compound & space group & method & result \\
\hline
TlNdMo$_2$O$_8$ & No. 126 & DFT-r2SCAN & mean net atomic charge of Tl from Bader analysis 0.83 e; mean net atomic charge of Nd from Bader analysis 2.35 e; mean net atomic charge of Mo from Bader analysis 2.73 e; mean net atomic charge of O from Bader analysis -1.08 e \\
La$_3$Rh$_2$Cu$_4$ & No. 12 & DFT-r2SCAN & mean net atomic charge of La from Bader analysis 1.48 e; mean net atomic charge of Rh from Bader analysis -1.20 e; mean net atomic charge of Cu from Bader analysis -0.51 e \\
Li$_4$MnFe$_3$(BO$_3$)$_4$ & No. 1 & r²SCAN+U & mean net atomic charge of Li from Bader analysis 0.90 e; mean net atomic charge of Mn from Bader analysis 1.52 e; mean net atomic charge of Fe from Bader analysis 1.46 e; mean net atomic charge of B from Bader analysis 2.41 e; mean net atomic charge of O from Bader analysis -1.59 e \\
C$_7$H$_9$CuMo$_3$N$_5$O$_{10}$ & No. 11 & r²SCAN+rVV10 & mean net atomic charge of Cu from Bader analysis 1.29 e; mean net atomic charge of Mo from Bader analysis 2.78 e; mean net atomic charge of C from Bader analysis 0.50 e; mean net atomic charge of O from Bader analysis -1.00 e; mean net atomic charge of N from Bader analysis -0.91 e; mean net atomic charge of H from Bader analysis 0.15 e \\
Zr$_2$AuAl$_2$ & No. 127 & DFT-r2SCAN & mean net atomic charge of Zr from Bader analysis 1.24 e; mean net atomic charge of Au from Bader analysis -2.81 e; mean net atomic charge of Al from Bader analysis 0.16 e \\
V23C6 & Fm-3m & DFT-r2SCAN & mean net atomic charge of V from Bader analysis 0.51 e; mean net atomic charge of C from Bader analysis -1.96 e \\
NaSmP4O12 & P21/c & DFT-r2SCAN & mean net atomic charge of Na from Bader analysis 0.91 e; mean net atomic charge of Sm from Bader analysis 2.40 e; mean net atomic charge of P from Bader analysis 3.88 e; mean net atomic charge of O from Bader analysis -1.57 e \\
V$_4$ZnC$_3$ & No. 194 & DFT-r2SCAN & mean net atomic charge of V from Bader analysis 1.39 e; mean net atomic charge of Zn from Bader analysis -0.49 e; mean net atomic charge of C from Bader analysis -1.69 e \\